{"formula": "CsCl-type AlGd", "xc": "r2SCAN meta-GGA", "gadolinium 5d occupation number per atom": 2.3, "normalized first moment of the occupied Gd 5d projected density of states about E_F [eV]": -2.21, "gadolinium 4f occupation number per atom": 7.0, "normalized first moment of the occupied Gd 4f projected density of states about E_F [eV]": -5.46, "aluminum 3p occupation number per atom": 2.0, "normalized first moment of the occupied Al 3p projected density of states about E_F [eV]": -2.13}
{"formula": "Ca3In2O6", "sg": "Pbam", "case": "(010) surface", "xc": "r2SCAN meta-GGA", "E_surf [J/m^2]": 1.12}
{"formula": "rhombohedral IrFeTl₂O₆", "sg": "#148", "xc": "r2SCAN+U", "magnitude of the spin contribution to the iron magnetic moment in the presence of SOC [μ_B]": 3.96}
{"formula": "Tl2BaI4", "sg": "Cmmm", "xc": "r2SCAN+SOC", "spin splitting of the valence band [meV]": 0.00, "coefficient α of the SOC-induced valence-band spin splitting [eV Å]": 0.00, "conduction-band spin splitting Δ_c [meV]": 0.00, "conduction-band spin-splitting coefficient α [eV Å]": 0.00}
{"formula": "rhombohedral PtZnBa₃O₆", "sg": "#167", "case": "vacant Pt site, at the chemical potential limit most favorable to the defect", "xc": "r2SCAN with HSE06 band edges", "remark": "further charges may be stable", "formation energy with the Fermi level at midgap [eV]": 0.40}
{"formula": "amorphous Si₀.₅₇Y₀.₃₃Ta₀.₁O₁.₈₈₅", "xc": "a learned potential", "density [g/cm3]": 3.811, "number density (ρ_N) [atoms/nm³]": 70.690, "mean cation coordination number": 4.990}
{"formula": "monoclinic CoU₂S₅", "sg": "#15", "case": "(001) in-plane biaxial strain of +4.5%, no out-of-plane cell relaxation", "xc": "DFT (PBEsol)", "total magnetic moment per atom [μ_B/atom]": 0.62}
{"formula": "MgMoTeO6", "sg": "P21212", "xc": "r2SCAN+rVV10", "molybdenum 4d occupation number per atom": 3.4, "VBM-referenced center of mass of the occupied Mo 4d partial DOS [eV]": -4.11, "tellurium 5s occupation number per atom": 1.4, "VBM-referenced center of mass of the occupied Te 5s partial DOS [eV]": -7.55, "tellurium 5p occupation number per atom": 1.8, "VBM-referenced center of mass of the occupied Te 5p partial DOS [eV]": -4.15}
{"formula": "PtTe₂/HfSe₂ vdW heterojunction", "xc": "r2SCAN+rVV10 with HSE06 band edges", "remark": "unreliable, as it has next to no gap", "conduction band offset of PtTe₂ with respect to HfSe₂ [eV]": 0.701}
{"formula": "trigonal InScCdCl₆", "sg": "#149", "xc": "r2SCAN+rVV10", "energy above the convex hull [meV per atom]": 27, "energy of cohesion [eV/atom]": 3.58, "density [g/cm3]": 3.14}
{"formula": "monoclinic RuPtP₈F₂₄", "sg": "#5", "xc": "HSE06+D3", "formation energy per atom [eV/atom]": -2.37}
{"formula": "CuAu-I-type IrMn", "case": "temp. 600 K", "xc": "r2SCAN meta-GGA", "force from third-order IFCs as % of that from second-order IFCs at classical thermal displacements": 18, "Γ_4ph as a percentage of Γ_total for heat-carrying phonons": 10, "percentage contribution of tunneling to thermal conductivity": 1}
{"formula": "tetragonal Ni₄BaAs₃", "sg": "#123", "xc": "r2SCAN meta-GGA", "bulk modulus B [GPa]": 93}
{"formula": "rhombohedral BiLa₂Sb", "sg": "#166", "xc": "r2SCAN+rVV10", "⟨q_Bader⟩(La) [e]": 1.58, "⟨q_Bader⟩(Bi) [e]": -1.54, "⟨q_Bader⟩(Sb) [e]": -1.62}
{"formula": "MgCd2HgTe4", "sg": "P-42m", "case": "at 3 GPa", "xc": "HISS", "wavenumber of the lowest-lying optical phonon at the Brillouin zone centre (negative if imaginary) [cm^-1]": 23.42}
{"formula": "CsPSeS2", "sg": "Immm", "xc": "r2SCAN+rVV10", "c_v at 298 K [kJ/(kg K)]": 0.361}
{"formula": "hexagonal MgRbF₃", "case": "substitutional S impurity at the F site, Wyckoff position 12k (0.17, 0.33, 0.58), at the defect's most favourable chemical potential limit", "xc": "r2SCAN with HSE06 band edges", "remark": "further charges may be stable", "formation energy with the Fermi level at midgap [eV]": 2.98}
{"formula": "film of NiSb on ZnS(110)", "xc": "r2SCAN with HSE06 band edges", "remark": "this method failed a lab check: a barrier's change between two contacts on one III–V crystal; this method failed a lab check: a barrier's change between two nitrides or other such compounds on Si or Ge", "Schottky barrier Φ_n [eV]": 1.55, "Schottky barrier Φ_p [eV]": 1.81}
{"formula": "orthorhombic CoW", "sg": "#51", "xc": "OFR2", "remark": "doubtful: it includes the strain energy of another functional's geometry", "formation energy per atom [eV/atom]": 0.07}
{"formula": "Y11Nb3O24", "sg": "P1", "case": "(12-1) surface, ending in 5 O over 4 O, from the bulk band edges", "xc": "HSE06 hybrid DFT", "surface IP [eV]": 7.02}
{"formula": "RbBr(100)/cubic C(100) stack", "xc": "r2SCAN+rVV10", "work of separation W_sep [J/m^2]": 0.31, "minimum interfacial distance [angstrom]": 3.42, "interface dipole Δ [eV]": -0.73}
{"formula": "monoclinic Ga₅Zn₂", "sg": "#15", "xc": "r2SCAN meta-GGA", "principal component of the electric field gradient at the zinc site [×10²¹ V/m²]": -2.70, "EFG asymmetry parameter η at the Zn site": 0.84, "unsigned quadrupole coupling constant (QCC) of Zn [MHz]": 7.97, "highest-frequency Zn NQR line [MHz]": 2.17}
{"formula": "AlH3", "sg": "R-3c", "xc": "r2SCAN meta-GGA", "average longitudinal optical (LO) phonon energy [meV]": 140}
{"formula": "monoclinic ZrAc₂Cs₂Se₆", "sg": "#12", "case": "Ac-on-Cs antisite defect", "xc": "r2SCAN+rVV10 with HSE06 band edges", "remark": "further charges may be stable", "charge-state transition level (+1/+2) referenced to the VBM [eV]": 2.09, "charge-state transition level (+1/+2) under the CBM [eV]": 0.59}